## tetragonal AlPSe4 (P-42c, No. 112), holes
r2SCAN + spin-orbit coupling results
S at carrier concentration 1e+18 cm⁻³ and T = 300 K: 486 μV K⁻¹
S at carrier concentration 1e+19 cm⁻³ and T = 300 K: 291 μV K⁻¹
S at carrier concentration 1e+20 cm⁻³ and T = 300 K: 124 μV K⁻¹